Formula, Space group, Functional, Result
TiMnO3, R3c, r2SCAN meta-GGA, "cell volume (hexagonal axes, 30 atoms) 320.3 Å³"
GaRu3, "P4/mmm, tetragonal", r2SCAN meta-GGA, unit cell volume (Z = 1) 54.20 Å³
Ag2Mn, "C2/m, monoclinic", DFT (PBEsol), conventional cell volume 189.8 Å³; number of atoms in the cell 12
LaPbSn2, "P4/mmm, tetragonal", PET-OMat-S (machine-learned potential), unit cell volume 115.6 Å³; number of formula units Z 1; volume per atom 28.90 Å³